Simulation summary

monoclinic Ru3Ir7 (space group C2/m, #12) by r²SCAN -> electrons per atom (filled shells, Ru 4d) 7.2, band centre from the Fermi level (filled shells, Ru 4d) -3.32 eV, electrons per atom (filled shells, Ir 5d) 7.8, band centre from the Fermi level (filled shells, Ir 5d) -3.95 eV
monoclinic Ag5Ga7 (space group C2/m, #12) by r²SCAN -> electrons per atom (filled shells, Ag 4d) 9.8, band centre from the Fermi level (filled shells, Ag 4d) -5.19 eV, electrons per atom (filled shells, Ga 4s) 1.2, band centre from the Fermi level (filled shells, Ga 4s) -5.99 eV, electrons per atom (filled shells, Ga 4p) 2.1, band centre from the Fermi level (filled shells, Ga 4p) -3.92 eV
cubic ZnInGaSn (space group F-43m, #216) by r²SCAN -> electrons per atom (filled shells, Zn 3d) 10, band centre from the Fermi level (filled shells, Zn 3d) -7.53 eV, electrons per atom (filled shells, In 5s) 1.4, band centre from the Fermi level (filled shells, In 5s) -4.63 eV, electrons per atom (filled shells, In 5p) 1.9, band centre from the Fermi level (filled shells, In 5p) -4.19 eV
triclinic AgPd(CO3)2 (space group P-1, #2) by r²SCAN -> electrons per atom (filled shells, Ag 4d) 9.9, band centre from the valence band top (filled shells, Ag 4d) -1.50 eV, electrons per atom (filled shells, Pd 4d) 8.3, band centre from the valence band top (filled shells, Pd 4d) -3.13 eV, electrons per atom (filled shells, C 2p) 1.4, band centre from the valence band top (filled shells, C 2p) -7.44 eV
SrNiPdBi2 (space group P21/m) by r²SCAN -> electrons per atom (filled shells, Ni 3d) 9.0, band centre from the Fermi level (filled shells, Ni 3d) -1.62 eV, electrons per atom (filled shells, Pd 4d) 9.5, band centre from the Fermi level (filled shells, Pd 4d) -2.83 eV, electrons per atom (filled shells, Bi 6s) 1.8, band centre from the Fermi level (filled shells, Bi 6s) -11.25 eV
La2Pd3AgZn4 (space group P-4m2) by r²SCAN -> electrons per atom (filled shells, Ag 4d) 9.8, band centre from the Fermi level (filled shells, Ag 4d) -5.26 eV, electrons per atom (filled shells, Zn 3d) 10, band centre from the Fermi level (filled shells, Zn 3d) -7.41 eV
tetragonal Y2Zn2Sn (space group P4/mbm, #127) by r²SCAN -> electrons per atom (filled shells, Y 4d) 2.3, band centre from the Fermi level (filled shells, Y 4d) -1.76 eV, electrons per atom (filled shells, Zn 3d) 9.9, band centre from the Fermi level (filled shells, Zn 3d) -7.44 eV, electrons per atom (filled shells, Sn 5s) 1.5, band centre from the Fermi level (filled shells, Sn 5s) -7.80 eV
tetragonal BeGeSb2 (space group I-42d, #122) by r²SCAN+rVV10 -> electrons per atom (filled shells, Ge 4s) 1.4, band centre from the valence band top (filled shells, Ge 4s) -9.31 eV, electrons per atom (filled shells, Ge 4p) 2.7, band centre from the valence band top (filled shells, Ge 4p) -3.91 eV, electrons per atom (filled shells, Sb 5s) 1.4, band centre from the valence band top (filled shells, Sb 5s) -9.86 eV
monoclinic La4O3N2 (space group C2/m, #12) by r²SCAN -> electrons per atom (filled shells, N 2p) 3.8, band centre from the valence band top (filled shells, N 2p) -0.66 eV
orthorhombic AgSn (space group Cmcm, #63) by r²SCAN -> electrons per atom (filled shells, Ag 4d) 9.8, band centre from the Fermi level (filled shells, Ag 4d) -5.35 eV, electrons per atom (filled shells, Sn 5s) 1.8, band centre from the Fermi level (filled shells, Sn 5s) -6.92 eV, electrons per atom (filled shells, Sn 5p) 2.6, band centre from the Fermi level (filled shells, Sn 5p) -3.16 eV
CeMg2H7 (space group P41212) by r²SCAN -> electrons per atom (filled shells, Ce 5d) 2.1, band centre from the valence band top (filled shells, Ce 5d) -4.38 eV, electrons per atom (filled shells, Ce 4f) 1.2, band centre from the valence band top (filled shells, Ce 4f) -0.42 eV, electrons per atom (filled shells, H 1s) 1.4, band centre from the valence band top (filled shells, H 1s) -4.47 eV
tetragonal SrZn2SnGe (space group I4mm, #107) by r²SCAN -> electrons per atom (filled shells, Zn 3d) 10, band centre from the Fermi level (filled shells, Zn 3d) -7.93 eV, electrons per atom (filled shells, Sn 5s) 1.6, band centre from the Fermi level (filled shells, Sn 5s) -8.02 eV, electrons per atom (filled shells, Sn 5p) 3.8, band centre from the Fermi level (filled shells, Sn 5p) -3.03 eV
tetragonal MgNi2Si2 (space group I4/mmm, #139) by r²SCAN -> electrons per atom (filled shells, Ni 3d) 8.9, band centre from the Fermi level (filled shells, Ni 3d) -2.65 eV, electrons per atom (filled shells, Si 3p) 3.4, band centre from the Fermi level (filled shells, Si 3p) -4.11 eV
hexagonal K3LuSi2O7 (space group P63/mmc, #194) by r²SCAN -> electrons per atom (filled shells, K 3p) 6.0, band centre from the valence band top (filled shells, K 3p) -11.94 eV, electrons per atom (filled shells, Lu 5d) 1.3, band centre from the valence band top (filled shells, Lu 5d) -2.79 eV, electrons per atom (filled shells, Lu 4f) 14, band centre from the valence band top (filled shells, Lu 4f) -1.40 eV
La2Au4Ga3Al (space group P-4m2) by r²SCAN -> electrons per atom (filled shells, Ga 4s) 1.3, band centre from the Fermi level (filled shells, Ga 4s) -6.59 eV, electrons per atom (filled shells, Ga 4p) 2.4, band centre from the Fermi level (filled shells, Ga 4p) -2.98 eV, electrons per atom (filled shells, Al 3p) 2.2, band centre from the Fermi level (filled shells, Al 3p) -3.16 eV
Sc4OsCd3 (space group P4/mmm) by r²SCAN -> electrons per atom (filled shells, Sc 3d) 2.0, band centre from the Fermi level (filled shells, Sc 3d) -1.63 eV, electrons per atom (filled shells, Os 5d) 7.2, band centre from the Fermi level (filled shells, Os 5d) -2.17 eV, electrons per atom (filled shells, Cd 4d) 9.9, band centre from the Fermi level (filled shells, Cd 4d) -8.95 eV